NaLa₂TaO₆ (space group No. 14) (temperature: 300) was studied in r2SCAN, where its κL,c(300 K) from DFT (r2SCAN) + phonon BTE equals 2.00 W/(m K).
M'-type yttrium tantalate (temperature: 300) was studied in r2SCAN, where its κL,c(300 K) from DFT (r2SCAN) + phonon BTE equals 7.61 W/(m K).